First-principles data

NaBi(IO₃)₄ (space group Cc) was studied in r²SCAN+rVV10, where its occupation n_2p per O atom equals 4.9 and its band center ε_2p − E_VBM of occupied O states equals -2.47 eV.

Within r²SCAN+rVV10, MnInAlTe₄ (space group I-4) is found to have an occupation n_3d per Mn atom of 5.4, a band center ε_3d − E_VBM of occupied Mn states of -3.00 eV, an occupation n_5s per In atom of 1.1, a band center ε_5s − E_VBM of occupied In states of -5.87 eV, an occupation n_5p per In atom of 1.7 and an occupation n_3p per Al atom of 1.8.

Within r2SCAN, ScMgPt₂Ga₄ (space group Amm2) is found to have an occupation n_4p per Ga atom of 2.4 and a band center ε_4p − E_F of occupied Ga states of -3.66 eV.

Within r2SCAN, Ba2HfZrO6 (space group Fm-3m) is found to have an occupation n_5p per Ba atom of 5.9, a band center ε_5p − E_VBM of occupied Ba states of -10.59 eV, an occupation n_5d per Hf atom of 1.8, a band center ε_5d − E_VBM of occupied Hf states of -2.71 eV, an occupation n_4d per Zr atom of 1.8 and a band center ε_4d − E_VBM of occupied Zr states of -2.73 eV.

Within r²SCAN+rVV10, C8H12N2NiO4S2 (space group P21) is found to have an occupation n_2p per N atom of 3.7, a band center ε_2p − E_VBM of occupied N states of -6.09 eV, an occupation n_1s per H atom of 0.6, a band center ε_1s − E_VBM of occupied H states of -6.61 eV, an occupation n_3d per Ni atom of 8.3 and a band center ε_3d − E_VBM of occupied Ni states of -1.58 eV.

Er5Tl3 (space group P63/mcm) was studied in r2SCAN, where its occupation n_5d per Er atom equals 1.9, its band center ε_5d − E_F of occupied Er states equals -1.41 eV, its occupation n_6s per Tl atom equals 1.3, its band center ε_6s − E_F of occupied Tl states equals -6.80 eV, its occupation n_6p per Tl atom equals 2.6 and its band center ε_6p − E_F of occupied Tl states equals -1.45 eV.

CsVS3 (space group P-1) was studied in r²SCAN+rVV10, where its occupation n_5p per Cs atom equals 6.0, its band center ε_5p − E_VBM of occupied Cs states equals -8.50 eV, its occupation n_3d per V atom equals 3.7, its band center ε_3d − E_VBM of occupied V states equals -2.80 eV, its occupation n_3p per S atom equals 4.6 and its band center ε_3p − E_VBM of occupied S states equals -3.11 eV.

Ba2Co(BO3)2 (space group C2/m) was studied in r²SCAN+U, where its occupation n_5p per Ba atom equals 5.9, its band center ε_5p − E_VBM of occupied Ba states equals -11.11 eV, its occupation n_3d per Co atom equals 7.2, its band center ε_3d − E_VBM of occupied Co states equals -2.51 eV, its occupation n_2p per B atom equals 1.1 and its band center ε_2p − E_VBM of occupied B states equals -4.67 eV.

C₁₂H₈CuN₄S₂ (space group C2/c) was studied in r²SCAN+rVV10, where its occupation n_1s per H atom equals 0.7, its band center ε_1s − E_VBM of occupied H states equals -6.25 eV, its occupation n_3p per S atom equals 4.3 and its band center ε_3p − E_VBM of occupied S states equals -1.71 eV.

Mg₂InGa₄ (space group P1) was studied in r2SCAN, where its occupation n_4p per Ga atom equals 2.4 and its band center ε_4p − E_F of occupied Ga states equals -3.45 eV.

Within r2SCAN, Mn6Si5 (space group Ibam) is found to have an occupation n_3d per Mn atom of 5.9, a band center ε_3d − E_F of occupied Mn states of -2.53 eV, an occupation n_3p per Si atom of 3.0 and a band center ε_3p − E_F of occupied Si states of -4.55 eV.

LiPbCrO₄ (space group Imma) was studied in r²SCAN+U, where its occupation n_2p per O atom equals 5.0 and its band center ε_2p − E_VBM of occupied O states equals -2.82 eV.

Within r²SCAN+U+rVV10, Fe(CO3)2 (space group P-3) is found to have an occupation n_3d per Fe atom of 5.6, a band center ε_3d − E_F of occupied Fe states of -6.14 eV, an occupation n_2p per C atom of 1.3, a band center ε_2p − E_F of occupied C states of -6.21 eV, an occupation n_2p per O atom of 4.7 and a band center ε_2p − E_F of occupied O states of -3.50 eV.

La₂Ni₃PdSn₄ (space group P-4m2) was studied in r2SCAN, where its occupation n_4d per Pd atom equals 9.3, its band center ε_4d − E_F of occupied Pd states equals -3.35 eV, its occupation n_5s per Sn atom equals 1.4, its band center ε_5s − E_F of occupied Sn states equals -7.68 eV, its occupation n_5p per Sn atom equals 2.8 and its band center ε_5p − E_F of occupied Sn states equals -2.84 eV.

Within r²SCAN+rVV10, Cs₂K₂CdSb₂ (space group R-3m) is found to have an occupation n_5s per Sb atom of 1.8, a band center ε_5s − E_VBM of occupied Sb states of -7.81 eV, an occupation n_5p per Sb atom of 4.6 and a band center ε_5p − E_VBM of occupied Sb states of -0.76 eV.

Within r2SCAN, AuInGa (space group F-43m) is found to have an occupation n_5d per Au atom of 9.5, a band center ε_5d − E_F of occupied Au states of -5.49 eV, an occupation n_5s per In atom of 1.2, a band center ε_5s − E_F of occupied In states of -5.72 eV, an occupation n_5p per In atom of 1.9 and a band center ε_5p − E_F of occupied In states of -3.94 eV.

CrSbSe (space group P2₁/c) was studied in r2SCAN, where its occupation n_4p per Se atom equals 4.6 and its band center ε_4p − E_VBM of occupied Se states equals -3.88 eV.

Within r²SCAN+rVV10, Cr2IrTe6 (space group C2/m) is found to have an occupation n_3d per Cr atom of 4.9, a band center ε_3d − E_F of occupied Cr states of -1.91 eV, an occupation n_5d per Ir atom of 8.1, a band center ε_5d − E_F of occupied Ir states of -2.79 eV, an occupation n_5s per Te atom of 1.8 and a band center ε_5s − E_F of occupied Te states of -11.20 eV.

Within r2SCAN, LiCr₂PaO₈ (space group I-4m2) is found to have an occupation n_3d per Cr atom of 3.9, a band center ε_3d − E_VBM of occupied Cr states of -4.98 eV, an occupation n_6d per Pa atom of 1.6, a band center ε_6d − E_VBM of occupied Pa states of -5.02 eV, an occupation n_5f per Pa atom of 1.5 and a band center ε_5f − E_VBM of occupied Pa states of -3.59 eV.

Ti3Pt4Zn2 (space group C2/m) was studied in r2SCAN, where its occupation n_3d per Ti atom equals 2.8, its band center ε_3d − E_F of occupied Ti states equals -2.61 eV, its occupation n_5d per Pt atom equals 9.0, its band center ε_5d − E_F of occupied Pt states equals -4.06 eV, its occupation n_3d per Zn atom equals 10 and its band center ε_3d − E_F of occupied Zn states equals -7.56 eV.

Within r2SCAN, Sr3Ge2B6O16 (space group P-1) is found to have an occupation n_2p per O atom of 5.0 and a band center ε_2p − E_VBM of occupied O states of -2.81 eV.

Within r²SCAN+rVV10, CaLaBr₄ (space group C2/c) is found to have an occupation n_5d per La atom of 1.8, a band center ε_5d − E_F of occupied La states of -4.03 eV, an occupation n_4f per La atom of 0.2, a band center ε_4f − E_F of occupied La states of -3.15 eV, an occupation n_4p per Br atom of 5.5 and a band center ε_4p − E_F of occupied Br states of -6.04 eV.

TlBaI₃ (space group R-3) was studied in r²SCAN+rVV10, where its occupation n_6s per Tl atom equals 2.0, its band center ε_6s − E_VBM of occupied Tl states equals -3.82 eV, its occupation n_6p per Tl atom equals 0.9, its occupation n_5p per Ba atom equals 6.0, its band center ε_5p − E_VBM of occupied Ba states equals -12.45 eV and its occupation n_5p per I atom equals 5.6.

Within r2SCAN, Gd2Re3B6 (space group C2/c) is found to have an occupation n_2p per B atom of 2.5 and a band center ε_2p − E_F of occupied B states of -4.59 eV.